Computed values

r2SCAN gives Zr6PdAl (space group I4/mmm) a σ_abs/V for a small spherical nanoparticle in water at λ = 400–700 nm of 17 μm²/μm³ and a σ_abs/V for a small spherical nanoparticle in water at λ = 700–1350 nm of 4.2 μm²/μm³.

r2SCAN gives Zr4InPN2 (space group P-6m2) a σ_abs/V for a small spherical nanoparticle in water at λ = 400–700 nm of 14 μm²/μm³ and a σ_abs/V for a small spherical nanoparticle in water at λ = 700–1350 nm of 4.8 μm²/μm³.

r2SCAN gives Ba3In9Bi2 (space group Immm) a σ_abs/V for a small spherical nanoparticle in water at λ = 400–700 nm of 14 μm²/μm³ and a σ_abs/V for a small spherical nanoparticle in water at λ = 700–1350 nm of 4.8 μm²/μm³.

r2SCAN gives Sc2NiAl (space group Pmm2) a σ_abs/V for a small spherical nanoparticle in water at λ = 400–700 nm of 14 μm²/μm³ and a σ_abs/V for a small spherical nanoparticle in water at λ = 700–1350 nm of 7.1 μm²/μm³.

r2SCAN predicts that La6Zn7 (space group R-3m) has a σ_abs/V for a small spherical nanoparticle in water at λ = 400–700 nm of 15 μm²/μm³ and a σ_abs/V for a small spherical nanoparticle in water at λ = 700–1350 nm of 3.2 μm²/μm³.

r2SCAN gives ErRhGe (space group Pnma) a σ_abs/V for a small spherical nanoparticle in water at λ = 400–700 nm of 15 μm²/μm³ and a σ_abs/V for a small spherical nanoparticle in water at λ = 700–1350 nm of 6.6 μm²/μm³.

r2SCAN+rVV10 gives Nb3S4 (space group P-3m1) a σ_abs/V for a small spherical nanoparticle in water at λ = 400–700 nm of 12 μm²/μm³ and a σ_abs/V for a small spherical nanoparticle in water at λ = 700–1350 nm of 7.9 μm²/μm³.

r2SCAN predicts that MgAu5As (space group P4/mmm) has a σ_abs/V for a small spherical nanoparticle in water at λ = 400–700 nm of 21 μm²/μm³ and a σ_abs/V for a small spherical nanoparticle in water at λ = 700–1350 nm of 2.8 μm²/μm³.

r2SCAN predicts that Cu5P (space group C2/m) has a σ_abs/V for a small spherical nanoparticle in water at λ = 400–700 nm of 17 μm²/μm³ and a σ_abs/V for a small spherical nanoparticle in water at λ = 700–1350 nm of 4.0 μm²/μm³.

r2SCAN predicts that Ba2CaZn3Ge4 (space group P-4m2) has a σ_abs/V for a small spherical nanoparticle in water at λ = 400–700 nm of 14 μm²/μm³ and a σ_abs/V for a small spherical nanoparticle in water at λ = 700–1350 nm of 6.9 μm²/μm³.

r2SCAN gives Nb2FeIn (space group P4/mmm) a σ_abs/V for a small spherical nanoparticle in water at λ = 400–700 nm of 10 μm²/μm³ and a σ_abs/V for a small spherical nanoparticle in water at λ = 700–1350 nm of 4.0 μm²/μm³.

r2SCAN+rVV10 gives ScHCl (space group R-3m) a σ_abs/V for a small spherical nanoparticle in water at λ = 400–700 nm of 33 μm²/μm³ and a σ_abs/V for a small spherical nanoparticle in water at λ = 700–1350 nm of 6.6 μm²/μm³.

r2SCAN gives PuAl2Si2 (space group Imma) a σ_abs/V for a small spherical nanoparticle in water at λ = 400–700 nm of 9.6 μm²/μm³ and a σ_abs/V for a small spherical nanoparticle in water at λ = 700–1350 nm of 2.6 μm²/μm³.

r2SCAN gives ZrNb4Mo5 (space group P4/mmm) a σ_abs/V for a small spherical nanoparticle in water at λ = 400–700 nm of 12 μm²/μm³ and a σ_abs/V for a small spherical nanoparticle in water at λ = 700–1350 nm of 3.7 μm²/μm³.

r2SCAN gives Ca2AgAu4Ge3 (space group P-4m2) a σ_abs/V for a small spherical nanoparticle in water at λ = 400–700 nm of 21 μm²/μm³ and a σ_abs/V for a small spherical nanoparticle in water at λ = 700–1350 nm of 7.2 μm²/μm³.

r2SCAN predicts that LaZr2Pd9 (space group P4/mmm) has a σ_abs/V for a small spherical nanoparticle in water at λ = 400–700 nm of 8.5 μm²/μm³ and a σ_abs/V for a small spherical nanoparticle in water at λ = 700–1350 nm of 1.7 μm²/μm³.

r2SCAN gives ZrZnGa (space group P-6m2) a σ_abs/V for a small spherical nanoparticle in water at λ = 400–700 nm of 12 μm²/μm³ and a σ_abs/V for a small spherical nanoparticle in water at λ = 700–1350 nm of 4.9 μm²/μm³.

r2SCAN gives SrMg11Au (space group C2/m) a σ_abs/V for a small spherical nanoparticle in water at λ = 400–700 nm of 11 μm²/μm³ and a σ_abs/V for a small spherical nanoparticle in water at λ = 700–1350 nm of 2.5 μm²/μm³.

r2SCAN gives Pd5GeAs (space group P4/mmm) a σ_abs/V for a small spherical nanoparticle in water at λ = 400–700 nm of 16 μm²/μm³ and a σ_abs/V for a small spherical nanoparticle in water at λ = 700–1350 nm of 3.8 μm²/μm³.

r2SCAN gives BaZn2In2 (space group I4/mmm) a σ_abs/V for a small spherical nanoparticle in water at λ = 400–700 nm of 15 μm²/μm³ and a σ_abs/V for a small spherical nanoparticle in water at λ = 700–1350 nm of 6.4 μm²/μm³.

r2SCAN+rVV10 predicts that InTaS2 (space group P63/mmc) has a σ_abs/V for a small spherical nanoparticle in water at λ = 400–700 nm of 14 μm²/μm³ and a σ_abs/V for a small spherical nanoparticle in water at λ = 700–1350 nm of 7.7 μm²/μm³.

r2SCAN gives Ba3Pt2Zn4 (space group C2/m) a σ_abs/V for a small spherical nanoparticle in water at λ = 400–700 nm of 25 μm²/μm³ and a σ_abs/V for a small spherical nanoparticle in water at λ = 700–1350 nm of 6.9 μm²/μm³.

r2SCAN predicts that Cu2AgGa (space group Pmmn) has a σ_abs/V for a small spherical nanoparticle in water at λ = 400–700 nm of 24 μm²/μm³ and a σ_abs/V for a small spherical nanoparticle in water at λ = 700–1350 nm of 1.8 μm²/μm³.

r2SCAN gives Sc4SbPSe2 (space group P2/m) a σ_abs/V for a small spherical nanoparticle in water at λ = 400–700 nm of 14 μm²/μm³ and a σ_abs/V for a small spherical nanoparticle in water at λ = 700–1350 nm of 12 μm²/μm³.